[r2SCAN meta-GGA] MoRu7 (space group P-6m2): volume = 13.7 Å³/atom
[HSE06 + spin-orbit coupling] interface of Ge with Si0.5Ge0.40625Sn0.09375, pseudomorphic on Ge(001): hole barrier from the first layer into the second = 0.255 eV, calculated first layer's gap = 0.716 eV, calculated second layer's gap = 0.768 eV
[HSE06 hybrid DFT] amorphous Al2SiO5, Y on Al's site (remark: this method missed its lab check; a learned potential made the glass; HSE06 spreads holes too much in silica): standard deviation over sites of the vertical level above valence band (charge +1 to 0) = 0.25 eV
[HSE06 + spin-orbit coupling] BaCa2Sb2 (space group P-3m1): undoped carriers of each sign (900 K) = 6.6e+15 per cm³